DFT results

According to DFT (r2SCAN), F on O's site next to a vacancy of Si in alpha-quartz SiO2 (P3221) has a trap level Et − Ev (+/0) of 1.75 eV, a trap level Et − Ev (0/-) of 2.80 eV and a trap level Et − Ev (-/2-) of 3.56 eV.